formula, symmetry, case, functional, remark, energy of formation [eV]
Ni1 Rh4, No. 139, "neutral C interstitial, 25-atom host supercell, Rh-rich regime", r2SCAN meta-GGA, -, 0.7
Ca3 La1 Ni8, No. 160, "neutral missing Ca atom (next to 4 Ca and 12 Ni), 36-atom cell, chemical potentials of the pure elements", optPBE-vdW, doubtful: it includes the strain energy of another functional's geometry, 0.7
Cu7Al, Fm-3m, "neutral Cu vacancy (next to 2 Al and 10 Cu), 32-atom cell, Cu-rich", DFT-LDA, doubtful: it includes the strain energy of another functional's geometry, 1.3
Al6 As5 P1, No. 115, "neutral Al self-interstitial, 48-atom cell, chemical potentials of the pure elements", PET-OMat-S (machine-learned potential), -, 3.0
petedunnite (CaZnSi2O6), -, "neutral missing Ca atom, calcium-rich environment", r2SCAN meta-GGA, -, 10.4
Al1 As6 Ga2 In3, No. 25, "neutral missing Ga atom, 24-atom cell, chemical potentials of the pure elements", SevenNet-0 (machine-learned potential), -, 2.0
NiAs-type PtSn, -, "neutral missing Pt atom, platinum-rich environment", r2SCAN meta-GGA, -, 1.5
Fe1 Mn1 Si1, No. 156, "neutral Si-on-Mn antisite (14-fold site), 36-atom cell, chemical potentials of the pure elements", PET-OMat-S (machine-learned potential), not the ground state, -0.3
Ag3 Al5, No. 10, "neutral Al-on-Ag antisite (next to 5 Ag and 7 Al), 32-atom host supercell, Ag-rich regime", HSE06 hybrid DFT, doubtful: it includes the strain energy of another functional's geometry, 0.3
IrPt3, Pm-3m, "neutral H interstitial, 32-atom cell, Ir-rich", BEEF-vdW, doubtful: it includes the strain energy of another functional's geometry, 1.0
As1 Ga4 In3 Sb6, No. 8, "neutral missing In atom (site 1 of 3), 42-atom cell, chemical potentials of the pure elements", r²SCAN+rVV10, doubtful: it includes the strain energy of another functional's geometry, 2.1
In2 Ti9 Zn1, No. 123, "neutral missing Ti atom (site 2 of 4), 24-atom cell, chemical potentials of the pure elements", r²SCAN+SOC, doubtful: it includes the strain energy of another functional's geometry, 1.9
LaZrAs, P4/nmm, "neutral Zr vacancy, 24-atom cell, from the pure elements", DFT (PBEsol), -, 1.5